Simulation summary

the hafnium niobium aluminum carbide Hf5NbAl2C4 (space group P3m1) was studied in PET-OMAD-S (machine-learned potential), where its cell volume V (12 atoms) equals 176.2 Å³.

Within DFT-r2SCAN, Fe3Co (space group P4/mmm) is found to have a unit cell volume (4 atoms) of 45.84 Å³ and a volume per atom of 11.46 Å³.

Within MACE-MPA-0 (machine-learned potential), As1 Ga1 N1 Sb1 (space group Pmm2) (remark: doubtful: it relaxed to a cell whose proportions differ from the given one's by over 8%) is found to have a cell volume (4 atoms) of 80.41 Å³.

Within MACE-MPA-0 (machine-learned potential), lanthanum oxytelluride (La2O2Te) (space group I4/mmm) is found to have a conventional cell volume (Z = 2) of 222.4 Å³.

F1 Pr1 S1 (space group P4/nmm) was studied in PET-OMat-S+D3(BJ) (machine-learned potential), where its unit-cell volume equals 108.9 Å³ and its number of formula units Z equals 2.

Within DFT-r2SCAN, the terbium manganese silicide TbMnSi (space group P4/nmm) is found to have a volume of the conventional unit cell of 116.3 Å³, a number of formula units Z of 2 and a volume per atom of 19.38 Å³.

Within DFT-r2SCAN, hcp lanthanum (space group P63/mmc) is found to have a cell volume V of 76.01 Å³ and a number of atoms in the cell of 2.

Ga1 La4 Se1 Te2 (space group P2/m) was studied in r2SCAN+rVV10, where its unit-cell volume equals 254.7 Å³, its number of formula units Z equals 1 and its volume per atom equals 31.84 Å³.